First-principles data

- Ba₈As₅ (space group C2/m): r2SCAN+rVV10 Ba–As nearest-neighbor distance 3.13 Å
- Ga₂CuMg₃Y₃ (space group P6̄2m): DFT (r2SCAN) Mg–Cu nearest-neighbor distance 2.78 Å, Mg–Ga nearest-neighbor distance 2.83 Å, Y–Cu nearest-neighbor distance 3.03 Å
- Eu₃BN₃ (space group P4/mmm): DFT (r2SCAN) B–N nearest-neighbor distance 1.36 Å, Eu–N nearest-neighbor distance 2.34 Å
- InY₁₄La (space group Amm2): DFT (r2SCAN) Y–In nearest-neighbor distance 3.30 Å, La–Y nearest-neighbor distance 3.40 Å, d_NN(Y–Y) 3.40 Å
- KAcCoO4 (space group P21/m): r2SCAN+U Co–O nearest-neighbor distance 1.79 Å, Ac–O nearest-neighbor distance 2.51 Å, K–O nearest-neighbor distance 2.67 Å
- Fe6Ni5Ir (space group Cmmm): DFT (r2SCAN) Fe–Ni nearest-neighbor distance 2.49 Å, Fe–Ir nearest-neighbor distance 2.57 Å
- C₁₆H₁₄I₂N₂ (space group P2₁/c): r2SCAN+rVV10 C–H nearest-neighbor distance 1.08 Å, C–N nearest-neighbor distance 1.27 Å, d_NN(C–C) 1.38 Å, C–I nearest-neighbor distance 2.12 Å
- ordered SrCu₂Ge₁.₅Si₀.₅ (space group P4̄m2): DFT (r2SCAN) Cu–Ge nearest-neighbor distance 2.46 Å, Cu–Si nearest-neighbor distance 2.46 Å, Sr–Ge nearest-neighbor distance 3.23 Å
- FeCo4Ga3 (space group R-3m): DFT (r2SCAN) Co–Ga nearest-neighbor distance 2.43 Å, Fe–Co nearest-neighbor distance 2.47 Å
- Nb₂TiSb (space group P4₂/mmc): DFT (r2SCAN) d_NN(Nb–Nb) 2.58 Å, d_NN(Ti–Ti) 2.63 Å, Nb–Sb nearest-neighbor distance 2.93 Å
- RhPdSe₄ (space group P2/m): r2SCAN+rVV10 Rh–Se nearest-neighbor distance 2.46 Å, Pd–Se nearest-neighbor distance 2.50 Å
- Zn₄RhCa (space group F4̄3m): DFT (r2SCAN) d_NN(Zn–Zn) 2.52 Å, Rh–Zn nearest-neighbor distance 2.98 Å, Ca–Zn nearest-neighbor distance 2.99 Å
- MoPbRbO₅ (space group C2/c): DFT (r2SCAN) Mo–O nearest-neighbor distance 1.77 Å, Pb–O nearest-neighbor distance 2.11 Å, Rb–O nearest-neighbor distance 2.84 Å
- AgBiSn2Se4 (space group P2/m): r2SCAN+rVV10 Ag–Se nearest-neighbor distance 2.83 Å, Sn–Se nearest-neighbor distance 2.92 Å, Bi–Se nearest-neighbor distance 2.93 Å
- SnLiS₂ (space group R3̄m): DFT (r2SCAN) Li–S nearest-neighbor distance 2.67 Å, Sn–S nearest-neighbor distance 2.71 Å
- CoLa₂CaO₆ (space group P1̄): r2SCAN+U Co–O nearest-neighbor distance 1.88 Å, Ca–O nearest-neighbor distance 2.23 Å, La–O nearest-neighbor distance 2.40 Å
- Al₃YLa₂ (space group Cmmm): DFT (r2SCAN) Y–Al nearest-neighbor distance 3.10 Å, La–Al nearest-neighbor distance 3.17 Å
- C32H24N2O2 (space group P-1): r2SCAN+rVV10 C–H nearest-neighbor distance 1.08 Å, C–O nearest-neighbor distance 1.23 Å, d_NN(C–C) 1.38 Å, C–N nearest-neighbor distance 1.39 Å
- WCuYb₂O₆ (space group C2/m): r2SCAN+U W–O nearest-neighbor distance 1.91 Å, Cu–O nearest-neighbor distance 2.08 Å, Yb–O nearest-neighbor distance 2.20 Å
- EuHCl (space group P4/nmm): DFT (r2SCAN) Eu–H nearest-neighbor distance 2.44 Å, Eu–Cl nearest-neighbor distance 3.02 Å
- Ce₁₀S₁₉ (space group P4₂/n): DFT (r2SCAN) d_NN(S–S) 2.13 Å, Ce–S nearest-neighbor distance 2.87 Å
- Mn₂ZnRb₃F₉ (space group P3̄m1): r2SCAN+U Zn–F nearest-neighbor distance 2.05 Å, Mn–F nearest-neighbor distance 2.12 Å, Rb–F nearest-neighbor distance 2.96 Å
- UPb3 (space group Pm-3m): DFT (r2SCAN) U–Pb nearest-neighbor distance 3.44 Å
- PtRhV (space group Cmcm): DFT (r2SCAN) V–Rh nearest-neighbor distance 2.57 Å, V–Pt nearest-neighbor distance 2.70 Å
- Y₅FrS₈ (space group C2/m): r2SCAN+rVV10 Y–S nearest-neighbor distance 2.65 Å, Fr–S nearest-neighbor distance 3.68 Å
- C₂H₃N₃OS (space group P1̄): r2SCAN+rVV10 H–N nearest-neighbor distance 1.01 Å, C–O nearest-neighbor distance 1.23 Å, C–N nearest-neighbor distance 1.30 Å, C–S nearest-neighbor distance 1.75 Å
- NpSc₃Tl₃Se₈ (space group R3̄m): r2SCAN+rVV10 Sc–Se nearest-neighbor distance 2.72 Å, Np–Se nearest-neighbor distance 2.82 Å, Tl–Se nearest-neighbor distance 3.27 Å
- MnRuAs (space group P-62m): DFT (r2SCAN) Ru–As nearest-neighbor distance 2.46 Å, Mn–As nearest-neighbor distance 2.63 Å
- Ti2SnC MAX phase (space group P63/mmc): DFT (r2SCAN) Ti–C nearest-neighbor distance 2.14 Å, Ti–Sn nearest-neighbor distance 2.96 Å
- Al₈ZnIr₂ (space group C2/m): DFT (r2SCAN) d_NN(Al–Al) 2.43 Å, Ir–Al nearest-neighbor distance 2.53 Å, Zn–Al nearest-neighbor distance 2.55 Å
- Pa2Os2In (space group P4/mbm): DFT (r2SCAN) Pa–Os nearest-neighbor distance 2.79 Å, Os–In nearest-neighbor distance 2.97 Å
- Cu₄RuSc₅ (space group P4/mmm): DFT (r2SCAN) Sc–Ru nearest-neighbor distance 2.75 Å, Sc–Cu nearest-neighbor distance 2.79 Å